DFT results

Migration of the Ga_{Al}–Va_{Al} pair in aluminum nitride (charge state -3) was studied in RPA+ on r²SCAN's orbitals (remark: this method missed its lab check), where its barrier height for (0 0 1) in-plane migration equals 2.16 eV.

Within r2SCAN, ZnPdRhSr₂ [Imm2] is found to have a stiffness matrix element C11 of 107 GPa, a stiffness matrix element C12 of 33.5 GPa, a stiffness matrix element C13 of 56.1 GPa, a stiffness matrix element C22 of 95.5 GPa, a stiffness matrix element C23 of 32.8 GPa and a stiffness matrix element C33 of 93.1 GPa.

Within r2SCAN, double perovskite HoSr₂SbO₆ (at a temperature of 600 K) is found to have a cutoff frequency for 50% of the phonon heat transport of 59 cm^-1 and a cutoff frequency for 90% of the phonon heat transport of 201 cm^-1.

Ba₄Sb₂O [I4mm] (at a temperature of 300 K) was studied in r²SCAN+rVV10, where its frequency at which the normalised accumulated lattice thermal conductivity for 100 nm crystallites reaches 50% equals 43 cm^-1 and its frequency at which the normalised accumulated lattice thermal conductivity for 100 nm crystallites reaches 90% equals 202 cm^-1.

Within PBEsol, Cu₃W [I4/mmm] is found to have a formation energy per atom of 0.44 eV/atom.

Within r2SCAN, Hg₄CaF₁₂ [I4/mmm] is found to have an ε2^inter(0.5 eV) of 4.1, an ε2^inter(0.75 eV) of 3.6, an ε2^inter(1 eV) of 1.0, an ε2^inter(1.25 eV) of 0.55, an ε2^inter(1.5 eV) of 0.26 and an ε2^inter(2 eV) of 0.40.

CuPt-ordered In₂AsP [R3m] was studied in r²SCAN+rVV10, where its Vzz(As) equals 1.37 ×10²¹ V/m², its (Vxx − Vyy)/Vzz at the As site equals 0.00, its magnitude of the As quadrupole coupling constant equals 10.3 MHz, its highest ν_NQR(As) equals 5.15 MHz, its Vzz(P) equals -0.59 ×10²¹ V/m² and its (Vxx − Vyy)/Vzz at the P site equals 0.00.

Within r2SCAN, UAu2Sn [I4/mmm] is found to have a net magnetization of 0.00 μB/atom.

Within r2SCAN, Pb₂CaRa₃O₆ [P-3m1] is found to have an ab-plane effective electron mass of 0.50 mₑ and an electron effective mass along [001] of 1.2 mₑ.

Sn₃Sr₂Ge [Pmm2] was studied in r2SCAN, where its stiffness matrix element C44 equals 5.3 GPa, its stiffness matrix element C55 equals 9.8 GPa and its stiffness matrix element C66 equals 24.6 GPa.

Within r²SCAN+rVV10, the 119Sn Mössbauer spectrum of Tl2BeSnTe4 [I-42m] is found to have a δIS (Sn, rel. to CaSnO₃ or SnO₂) of 1.90 mm/s, a Sn Mössbauer ΔEQ of 0.10 mm/s, a Vzz(Sn) of -1.19 ×10²¹ V/m² and a (Vxx − Vyy)/Vzz at the Sn site of 0.00.

Zr₃Ca₂O₈ [C2/m] (at a temperature of 300 K) was studied in r2SCAN, where its frequency at which the normalised accumulated lattice thermal conductivity for 100 nm crystallites reaches 50% equals 82 cm^-1 and its frequency at which the normalised accumulated lattice thermal conductivity for 100 nm crystallites reaches 90% equals 248 cm^-1.

AlScBa₂Se₅ [Cmc2₁] was studied in r²SCAN+rVV10, where its CBM effective mass equals 0.59 mₑ.

Within HSE06, the (100) face of strontium iron niobate [Fm-3m] (outermost layer Sr₂O₂, subsurface FeNbO₄, from the bulk band edges) is found to have a surface EA of 1.43 eV.

Pt₆CoFe₂ [Fmmm] was studied in r2SCAN, where its electronic DOS at the Fermi energy equals 0.45 per eV per atom.

Ir₆ZrSc [P4/mmm] was studied in r2SCAN, where its reflectance at 450 nm equals 46 %, its reflectance at 550 nm equals 58 %, its reflectance at 633 nm equals 60 % and its reflectance at 650 nm equals 60 %.